With LDA, we obtain for trigonal FePdTe<sub>2</sub> (P-3m1, trigonal) (remark: doubtful) a unit cell volume of 76.23 Å³ and a number of formula units Z of 1.

With r²SCAN+rVV10, we obtain for tetragonal BiTe<sub>4</sub>Y (P4/nmm, tetragonal) a unit cell volume (12 atoms) of 363.6 Å³.

With r2SCAN, we obtain for CsPd2Si2 (I4/mmm) a unit cell volume (10 atoms) of 253.3 Å³.

Calculations on Y4CSn2 (I4/mmm) with PBEsol yield a unit cell volume of 353.7 Å³, a number of atoms in the cell of 14 and a volume per atom of 25.26 Å³.

With PET-OMat-S (machine-learned potential), we obtain for orthorhombic AgAlY (Pnma, orthorhombic) a unit cell volume of 259.3 Å³ and a number of atoms in the cell of 12.

With rev-vdW-DF2, we obtain for Pb3Si2C3 (P3m1) a unit cell volume of 142.7 Å³, a number of atoms in the cell of 8 and a volume per atom of 17.84 Å³.

With LDA, we obtain for CuAu-ordered GaP<sub>0.5</sub>As<sub>0.5</sub> a unit cell volume (4 atoms) of 82.97 Å³.

Calculations on monoclinic ordered Ge<sub>2.5</sub>Sn<sub>0.5</sub>N<sub>4</sub> (Pm, monoclinic) with PET-MAD-S 1.6 (machine-learned potential) yield a unit cell volume of 182.1 Å³ and a number of atoms in the cell of 14.

Calculations on orthorhombic Cu<sub>3</sub>Fe<sub>2</sub>Pd<sub>3</sub> (Immm, orthorhombic) with r2SCAN yield a unit cell volume (Z = 2) of 208.6 Å³.

With HISS, we obtain for orthorhombic NiO<sub>4</sub>Se (Cmcm, orthorhombic) (remark: not the ground state) a unit cell volume (Z = 4) of 280.3 Å³ and a volume per atom of 11.68 Å³.

Calculations on monoclinic CsHSb (C2/m, monoclinic) with PET-MAD-S 1.6 (machine-learned potential) yield a unit cell volume of 426.5 Å³ and a number of atoms in the cell of 12.

Calculations on tetragonal Ag<sub>2</sub>GeTe<sub>4</sub>Zn (I-42m, tetragonal) with PET-MAD-S 1.6 (machine-learned potential) yield a unit cell volume (16 atoms) of 490.4 Å³ and a volume per atom of 30.65 Å³.